DFT results

Formula & Space group & Method & Result \\
\hline
monoclinic Sb$_{3}$O$_{2}$S$_{2}$ & C2/m, monoclinic & r2SCAN+rVV10 & ε$_{1}$ at 633 nm 9.1; absorptive part ε$_{2}$ of the complex permittivity for 633 nm light 4.1 \\
rhombohedral UFrCl$_{6}$ & R$\bar{3}$m, rhombohedral & r2SCAN+U & magnetization M 0.0 μ_B/atom \\